First-principles data

When FrHgPuSe3 [Cmcm] is calculated with r2SCAN+rVV10 shifted to the HSE06 gap, the refractive index at 589 nm for light polarized along a is 2.97, the index of refraction for b-polarized light (589 nm) is 2.48 and the refractive index nc at 589 nm is 2.94.
We ran GW (G0W0@r2SCAN) on half-Heusler NbCoSn and found that its calculated smallest direct band-gap energy Eg,dir is 1.59 eV.
When Ti3CS [Cmcm] is calculated with DFT-r2SCAN, the bare intraband plasma frequency ħω_p is 2.92 eV, the lowest bare plasma energy over all polarisations is 2.34 eV, the −ε′/ε″ (633 nm) is 0.07, the solar energy absorption of an opaque layer is 42 %, the luminous transmittance of a 10 nm thick film is 26 % and the mean imaginary dielectric constant ε₂ due to interband transitions at wavelengths of 800 to 2500 nm is 47.
We ran r2SCAN shifted to the HSE06 gap on ordered Na0.25Li0.75ZnF3 [Im-3] and found that its E_onset (direct absorption, α = 10/μm) is 8.53 eV, its optical absorption coefficient for vertical transitions at a wavelength of 589 nm is 0.00 per μm and its ideal PCE at 0.5 μm absorber thickness (direct transitions only) is 0.0 %.